DFT results

MnP-type ZrTe | DFT-PBEsol | twice the first moment of the Eliashberg function α²F(ω): 85 meV² | ωln: 14.3 meV
BaPd5 in P6/mmm | DFT-PBEsol | twice the first moment of the Eliashberg function α²F(ω): 60 meV² | ωln: 10.2 meV
SrAu4Cd2 in I4/mmm | DFT-PBEsol | twice the first moment of the Eliashberg function α²F(ω): 30 meV² | ωln: 8.2 meV